Calculated properties

CuPt2S4 in P2/m, (010)-oriented surface, terminated by Pt over 2 S, from the bulk band edges
functional: r2SCAN
surface electron affinity (EA): 4.97 eV

Ba5F2N4Zr in Amm2, (010)-oriented surface, terminated by F over 2 Ba, from the bulk band edges
functional: HSE06
remark: The ionisation energy lies outside the usual range, so it may be wrong
surface electron affinity (EA): -0.06 eV

BaO5SiZr in C2/c, (100)-oriented surface, terminated by O over O and BaZrSiO, from the bulk band edges
functional: HSE06
surface electron affinity (EA): 1.28 eV

CdHg2S3 in Cc, (33-1)-oriented surface, terminated by CdHg2S3 over CdHg2S3, from the bulk band edges
functional: HSE06
surface electron affinity (EA): 5.35 eV